{"formula": "LiPtH2 (lithium platinum hydride)", "sg": "P4/mmm, tetragonal", "xc": "r2SCAN, harmonic, at constant volume", "harmonic heat capacity at 298 K by r2SCAN [J/(mol K)]": 64.0}
{"formula": "Ga3Si5P2", "sg": "R3m, rhombohedral", "xc": "PBEsol, quasi-harmonic to first order, at constant pressure, with the electrons' part, if any", "heat capacity at constant pressure at 300 K by PBEsol [J/(mol K)]": 213}